- SrZr7SbO16 (space group P1): r2SCAN0 theoretical band gap 2.85 eV
- Hg2Cd3S4Te (space group R3m): HSE06 theoretical band gap 0.00 eV
- Y4S2TeSeH4 (space group C2/m): DD-r2SCANH theoretical band gap 2.99 eV
- RbKGa2F8 (space group I-4): HSE06 theoretical band gap 8.20 eV
- Ag8Bi7IrF32 (space group C2/m), no spin: r2SCAN0 theoretical band gap 4.20 eV
- Y4As3Se (space group I4/mmm): r²SCAN theoretical band gap 0.00 eV
- NaTlPtO4 (space group Imma): HSE06 theoretical band gap 2.28 eV
- Li3BN2 (space group P42/mnm): HSE06 theoretical band gap 4.70 eV
- RbPrZnS3 (space group Pnma): HSE06 (remark: 4f levels left out) theoretical band gap 3.12 eV
- Cu11O8(AsO4)2 (space group P-1): r²SCAN theoretical band gap 0.10 eV
- TaRuRhGa (space group F-43m), on the lattice of ZrRuRhGa: HISS theoretical band gap 0.00 eV
- ScCl3 (space group R-3): PBE0 theoretical band gap 6.27 eV
- Y3VO6 (space group Cmc2_1): r2SCAN+U theoretical band gap 1.79 eV
- Sr2FeWO6 (space group P-1): HSE06 theoretical band gap 2.05 eV
- RbZnGaBr6 (space group P312): RS-DDH theoretical band gap 4.84 eV
- cubic ZrW2O8 (space group P2_13): vdW-DF3-opt2 theoretical band gap 3.64 eV [lab value: band gap 4.0 eV (powder)]